r²SCAN run on TiTa₈ in I4/mmm finished: solar absorptance of a flat surface = 32 %, localised surface plasmon Q factor (−ε_1/ε_2) for 633 nm light = 0.71, power reflection coefficient at 633 nm = 56 %, visible light transmittance of a 10 nm thick film = 46 %
r²SCAN run on TiZr3N4 in P4/mmm finished: volume = 11.5 Å^3/atom
GGA-PBE run on KFeVO4 in I-4 finished: E_f = -1.98 eV/atom
r²SCAN run on LiGe₂N₃ in Cmc2₁ finished: signed distance to the hull of all other phases (positive above) = -133 meV/atom